Computed values

We ran PBEsol on ordered Hf2.5Zr1.5PtCu (Cm) (at 4.5 GPa) and found that its calculated band gap is 0.00 eV.
When Sr2LuPO6 (Fm-3m) is calculated with AM05, the calculated band gap is 4.88 eV.
When W2Re3S6Se4 (Cm) (at 2 GPa) is calculated with HLE17, the density of states within about 0.4 eV of the Fermi level is 0.391 states/eV per atom.
When an a-SiO2/largely crystalline HfO2 stack with a dipole layer of 75% In/25% Ho oxide is calculated with r2SCAN (remark: a learned potential made the glass), the threshold shift is -0.193 V, the added thickness is 2.417 Å and the energy per cation from its crystalline oxide is 0.260 eV.